| compound | lab value | method | remark | result |
|---|---|---|---|---|
| TaRu (110)/Ti2AlC (0001) junction | - | r2SCAN+rVV10 | - | W_sep 5.17 J m⁻²; minimum interfacial distance 2.72 Å; work function of TaRu minus that of Ti2AlC -0.08 eV |
| SrMg2Sb2 (0001)/bismuth oxyselenide (103) junction | - | r2SCAN+rVV10 | - | W_sep 0.89 J m⁻²; minimum interfacial distance 1.97 Å |
| arsenic telluride (001)/yttrium fluoride (111) junction | - | r2SCAN+rVV10 | - | W_sep 0.366 J m⁻²; minimum interfacial distance 2.82 Å; interface dipole (ID) -0.424 eV |
| palladium (111)/magnesium oxide (001) interface | Pd on MgO: work of adhesion 1.34 J/m² ((100) face, solid metal particles, ultrahigh vacuum, GISAXS particle shape) | r2SCAN+rVV10 | this method failed a lab check: a work of adhesion's change between two substrates | W_sep 1.03 J m⁻²; adhesion energy Wad (capped at twice the metal's surface energy) 1.03 J m⁻²; angle of contact 117 degrees |
| zirconium (0001)/calcium metaniobate (100) junction, fit 2 | - | r2SCAN+rVV10 | this method failed a lab check: work of separation | W_sep 0.858 J m⁻² |
| calcium zirconate (100)/copper niobium selenide (110) junction | - | r2SCAN+rVV10 | - | W_sep 0.97 J m⁻²; minimum interfacial distance 1.87 Å; interface dipole (ID) -0.16 eV |
| rhenium (0001)/lead tungstate (101) interface | - | r2SCAN+rVV10 | this method failed a lab check: a work of adhesion's change between two substrates | W_sep 0.86 J m⁻²; adhesion energy Wad (capped at twice the metal's surface energy) 0.86 J m⁻²; angle of contact 137 degrees |
| P-421m BaTe3(101) on P63mc PbI2(0001) | - | r2SCAN+rVV10 | - | W_sep 0.254 J m⁻²; minimum interfacial distance 3.24 Å; interface dipole (ID) -0.493 eV |
| aluminum (111)/cobalt monogermanide (100) junction | - | r2SCAN+rVV10 | - | W_sep 2.73 J m⁻²; minimum interfacial distance 2.43 Å; work function of Al minus that of CoGe -0.667 eV |
| P63/mmc Re(10-10) on P3121 BiPO4(0001) | - | r2SCAN+rVV10 | this method failed a lab check: work of separation | W_sep 1.64 J m⁻² |
| nickel monoboride (010)/silver gallium sulfide (101) junction | - | r2SCAN+rVV10 | this method failed a lab check: work of separation | W_sep 1.28 J m⁻² |
| titanium nitride (001)/Sr-terminated strontium zirconate (010) interface | - | r2SCAN+rVV10 | this method failed a lab check: a work of adhesion's change between two substrates | W_sep 0.960 J m⁻²; adhesion energy Wad (capped at twice the metal's surface energy) 0.963 J m⁻²; angle of contact 117 degrees |